Calculations on AgInTeSe (Cc, No. 9) (P1 order with 67% unlike pairs) with r²SCAN yield a relative energy vs. I212121 ordering of -4.551 meV/atom.